Calculated properties

crystal, space group, method, remark, magnetic moment [μB per formula unit]
CoPdAg2In, P3m1, DFT-PBEsol, another spin order may be lower, 1.90
L10 FeNi, No. 123, DFT-r2SCAN, -, 3.53
C3SbY2, No. 7, r2SCAN+rVV10, -, 0.00
LuOsPd, No. 74, DFT-r2SCAN, -, 0.00
OsBr5, P-1, r2SCAN+rVV10, -, 0.00
Ni9Pt, No. 139, DFT-r2SCAN, -, 7.28
tribarium tungstate (Ba3WO6), No. 225, r2SCANh, -, 0.00
MgRu2Si2, No. 139, DFT-r2SCAN, -, 0.00
BS2W2, No. 194, DFT-r2SCAN, -, 0.00
O13Sr5V3, No. 174, HSEsol, -, 0.00
Ce2PPt8, No. 38, DFT-r2SCAN, the magnetic order is undecided, 1.88
MnNiSrZn, No. 160, DFT-r2SCAN, another spin order may be lower, 4.22